DFT results

We ran r2SCAN on hexagonal BiAgCa [P63mc] and found that its unit-cell volume (Z = 2) is 159.6 Å³.
When Y3GaBr3 [Pm-3m] is calculated with r2SCAN+rVV10, the unit cell volume is 191.5 Å³ and the number of formula units Z is 1.
We ran r2SCAN on rhombohedral RhPrBa3O6 [R-3c] and found that its cell volume (hexagonal axes) is 1102 Å³ and its number of atoms in the cell is 66.
We ran r2SCAN on trigonal Zn2SeTe [P3m1] and found that its unit cell volume is 307.6 Å³ and its number of formula units Z is 3.
We ran r2SCAN on monoclinic PtPd3B2 [P21] and found that its unit cell volume (12 atoms) is 153.7 Å³.
We ran r2SCAN+D4 on PbHfO3 [Pbam] and found that its unit-cell volume (Z = 8) is 560.0 Å³ and its volume per atom is 14.00 Å³.
We ran r2SCAN on orthorhombic BiLi4K2Sb [Pmm2] and found that its conventional cell volume (8 atoms) is 226.7 Å³.
When VPS3 [C2/m] is calculated with HSE06+D3, the volume of the unit cell (20 atoms) is 365.8 Å³ and the volume per atom is 18.29 Å³.
When Mo2N [I41/amd] is calculated with revTPSS, the unit cell volume is 142.7 Å³ and the number of atoms in the cell is 12.
When trigonal SnCo2Ge2 [P-3m1] is calculated with PET-OMat-S (machine-learned potential), the unit cell volume is 78.57 Å³ and the number of formula units Z is 1.
When rhombohedral Al5N2P3 [R3m] is calculated with LDA, the unit cell volume (hexagonal axes) is 475.5 Å³ and the number of atoms in the cell is 30.
We ran r2SCAN on monoclinic SiPtO4 [P2/m] (remark: doubtful) and found that its volume of the conventional unit cell (6 atoms) is 56.17 Å³.
When monoclinic Bi2O6C4 [C2/m] is calculated with r2SCAN+rVV10, the cell volume is 325.0 Å³, the number of atoms in the cell is 24 and the volume per atom is 13.54 Å³.
We ran optPBE-vdW on orthorhombic CuAuS [Cmcm] and found that its unit cell volume is 233.0 Å³, its number of atoms in the cell is 12 and its volume per atom is 19.42 Å³.
We ran PBEsol on tetragonal NbZrN2 [P4/mmm] and found that its volume of the unit cell (Z = 1) is 44.52 Å³.
When WGeSi [Cmcm] is calculated with PET-OMat-S (machine-learned potential), the unit cell volume is 174.3 Å³ and the number of atoms in the cell is 12.